La4Ga3Si [Pmm2, no. 25] was studied in DFT (r2SCAN), where its calculated band gap Eg equals 0.00 eV.